Calculated properties

Formula & Symmetry & Method & Result \\
\hline
LaY2Te3 & Immm & r2SCAN+rVV10 & resistivity times mean free path along worst axis 22.6 ×10⁻¹⁶ Ω m² \\
potassium protactinium selenide K5PaSe5 & #12 & r2SCAN+rVV10 shifted to the HSE06 gap & calculated onset above band gap 0.03 eV; onset of direct absorption at 10 per μm 2.73 eV; direct absorption at 589 nm 0.00 per μm; efficiency of an ideal solar cell 0.5 μm thick by direct absorption 9.0 % \\